DFT results

formula & space group & functional & perceptual lightness L* & redness (a*) & CIELAB b* & metric chroma C*ab \\
\hline
BaRhIn & Pnma & r2SCAN meta-GGA & 80 & 2 & 2 & 3 \\